r2SCAN run on LaPu2N4 [Cmc21] finished: number of 5d electrons per lanthanum atom in filled states = 1.4, lanthanum 5d band centre (filled states only, valence band top at zero) = -2.74 eV, number of 4f electrons per lanthanum atom in filled states = 0.2, lanthanum 4f band centre (filled states only, valence band top at zero) = -2.18 eV, number of 6d electrons per plutonium atom in filled states = 1.6, plutonium 6d band centre (filled states only, valence band top at zero) = -3.05 eV